First-principles data

GFN1-xTB (tight binding) run on monoclinic Ge3Sn (C2/m) finished: conventional cell volume = 417.4 Å³, number of formula units Z = 4
GGA-PBEsol run on tetragonal YbMn2Ge2 (I4/mmm) (remark: not the ground state) finished: conventional cell volume = 161.1 Å³, number of formula units Z = 2
r2SCAN+D3(BJ) run on tetragonal Sc4ZrLi5 (P4/mmm) finished: conventional cell volume (10 atoms) = 202.3 Å³
r2SCAN+U run on Li3FeV4O12 (C2) finished: conventional cell volume (Z = 2) = 458.4 Å³, volume per atom = 11.46 Å³